crystal & symmetry & case & functional & result \\
\hline
AuAg4 & I4/m & at 10 GPa & r²SCAN & volume 16.1 Å³/atom \\
hexagonal Ti4AuSiC2 & P-6m2 & - & GGA-PBEsol & Voigt–Reuss–Hill shear modulus 95.13 GPa; E_Hill 241.9 GPa; single-crystal elastic constant C11 301.6 GPa; single-crystal elastic constant C12 117.6 GPa; single-crystal elastic constant C13 102.6 GPa; single-crystal elastic constant C33 341.6 GPa \\